Computed values

Formula	Symmetry	Method	ρλ along the worst axis [×10⁻¹⁶ Ω m²]
tetragonal ZnWNb2	No. 123	r2SCAN	23.4
trigonal ZnCuSb2	No. 164	r2SCAN	9.62